Computed values

DFT (r2SCAN) run on Mo2Rh3Pt3 in Pm finished: ΔE_hull = 43 meV/atom, cohesive energy (E_coh) = 5.84 eV/atom, total density of states (TDOS) at EF = 1.19 per eV per atom, unenhanced Sommerfeld coefficient γ = 22.40 mJ/(mol K²), calculated density = 15.42 g/cm3, formation energy per atom including spin-orbit coupling = -0.259 eV/atom
DFT (r2SCAN) run on La3Co2Ga2 in Immm finished: ΔE_hull = 90 meV/atom, cohesive energy (E_coh) = 4.17 eV/atom, total density of states (TDOS) at EF = 0.81 per eV per atom, unenhanced Sommerfeld coefficient γ = 13.44 mJ/(mol K²), calculated density = 6.64 g/cm3
DFT (r2SCAN) run on La2Rh2Zn in Immm finished: ΔE_hull = 30 meV/atom, cohesive energy (E_coh) = 4.76 eV/atom, total density of states (TDOS) at EF = 0.75 per eV per atom, unenhanced Sommerfeld coefficient γ = 8.85 mJ/(mol K²), calculated density = 8.32 g/cm3
r²SCAN+rVV10 run on BaSr2LaSe4 in P2/m finished: ΔE_hull = 51 meV/atom, cohesive energy (E_coh) = 4.95 eV/atom, total density of states (TDOS) at EF = 0.29 per eV per atom, unenhanced Sommerfeld coefficient γ = 5.44 mJ/(mol K²), calculated density = 5.16 g/cm3
DFT (r2SCAN) run on GdPtAl in Pnma finished: ΔE_hull = 0.0 meV/atom, cohesive energy (E_coh) = 5.61 eV/atom, total density of states (TDOS) at EF = 0.46 per eV per atom, unenhanced Sommerfeld coefficient γ = 3.27 mJ/(mol K²), calculated density = 10.51 g/cm3, formation energy per atom including spin-orbit coupling = -1.177 eV/atom
DFT (r2SCAN) run on Ti2TaW6 in C2/m finished: ΔE_hull = 29 meV/atom, cohesive energy (E_coh) = 7.29 eV/atom, total density of states (TDOS) at EF = 0.85 per eV per atom, unenhanced Sommerfeld coefficient γ = 18.00 mJ/(mol K²), calculated density = 15.83 g/cm3, formation energy per atom including spin-orbit coupling = -0.047 eV/atom
DFT (r2SCAN) run on V8Cr2Co in C2/m finished: ΔE_hull = 21 meV/atom, cohesive energy (E_coh) = 4.50 eV/atom, total density of states (TDOS) at EF = 0.83 per eV per atom, unenhanced Sommerfeld coefficient γ = 21.4 mJ/(mol K²), calculated density = 6.91 g/cm3
DFT (r2SCAN) run on Mg14NbBi in P-6m2 finished: ΔE_hull = 94 meV/atom, cohesive energy (E_coh) = 2.00 eV/atom, total density of states (TDOS) at EF = 0.50 per eV per atom, unenhanced Sommerfeld coefficient γ = 19.0 mJ/(mol K²), calculated density = 2.98 g/cm3, formation energy per atom including spin-orbit coupling = 0.048 eV/atom
DFT (r2SCAN) run on Sr2PtGa10 in I4/mmm finished: ΔE_hull = 0.0 meV/atom, cohesive energy (E_coh) = 3.42 eV/atom, total density of states (TDOS) at EF = 0.28 per eV per atom, unenhanced Sommerfeld coefficient γ = 8.5 mJ/(mol K²), calculated density = 6.82 g/cm3, formation energy per atom including spin-orbit coupling = -0.522 eV/atom
DFT (r2SCAN) run on CuSbF6 in Fm-3m finished: ΔE_hull = 62 meV/atom, cohesive energy (E_coh) = 3.64 eV/atom, total density of states (TDOS) at EF = 0.18 per eV per atom, unenhanced Sommerfeld coefficient γ = 3.36 mJ/(mol K²), calculated density = 3.79 g/cm3, formation energy per atom including spin-orbit coupling = -2.171 eV/atom
DFT (r2SCAN) run on Zr2Rh6C in Fm-3m finished: ΔE_hull = 0.0 meV/atom, cohesive energy (E_coh) = 6.46 eV/atom, total density of states (TDOS) at EF = 0.72 per eV per atom, unenhanced Sommerfeld coefficient γ = 15.30 mJ/(mol K²), calculated density = 10.54 g/cm3
DFT (r2SCAN) run on Zr2Ir2Ga in C2/c finished: ΔE_hull = 89 meV/atom, cohesive energy (E_coh) = 6.55 eV/atom, total density of states (TDOS) at EF = 0.68 per eV per atom, unenhanced Sommerfeld coefficient γ = 8.00 mJ/(mol K²), calculated density = 11.94 g/cm3, formation energy per atom including spin-orbit coupling = -0.856 eV/atom
DFT (r2SCAN) run on PbAm2O2 in I4/mmm finished: ΔE_hull = 11 meV/atom, cohesive energy (E_coh) = 4.92 eV/atom, total density of states (TDOS) at EF = 0.77 per eV per atom, unenhanced Sommerfeld coefficient γ = 9.10 mJ/(mol K²), calculated density = 11.12 g/cm3, formation energy per atom including spin-orbit coupling = -2.408 eV/atom
r²SCAN+U+rVV10 run on CuRuI6 in C2/m finished: ΔE_hull = 85 meV/atom, total density of states (TDOS) at EF = 0.73 per eV per atom, unenhanced Sommerfeld coefficient γ = 13.76 mJ/(mol K²), calculated density = 5.97 g/cm3, formation energy per atom including spin-orbit coupling = -0.093 eV/atom
DFT (r2SCAN) run on BaIr2SnSb in P21/m finished: ΔE_hull = 76 meV/atom, cohesive energy (E_coh) = 4.94 eV/atom, total density of states (TDOS) at EF = 0.70 per eV per atom, unenhanced Sommerfeld coefficient γ = 8.25 mJ/(mol K²), calculated density = 10.86 g/cm3, formation energy per atom including spin-orbit coupling = -0.507 eV/atom
DFT (r2SCAN) run on FePd3As2 in C2/m finished: ΔE_hull = 45 meV/atom, cohesive energy (E_coh) = 4.05 eV/atom, total density of states (TDOS) at EF = 0.28 per eV per atom, unenhanced Sommerfeld coefficient γ = 3.96 mJ/(mol K²), calculated density = 9.46 g/cm3